First-principles data

When tetragonal TaVPd2Al2 (P-4m2, no. 115) is calculated with HSEsol+SOC, the calculated band-gap energy is 0.33 eV.